Calculated properties

spinel Zr3N4 (carriers: electrons, per-atom: 0.1) was studied in DFT (r2SCAN), where its Tc at 0.1 e/atom electron doping (r2SCAN) equals 13.4 K, its superconducting critical temperature Tc at an electron doping of 0.1 per atom (anisotropic theory, r2SCAN) equals 22.2 K, its r2SCAN electron-phonon coupling constant λ at a doping of 0.1 electrons per atom equals 0.68 and its α²F-weighted log-average phonon energy from r2SCAN with 0.1 excess electrons per atom equals 38.8 meV.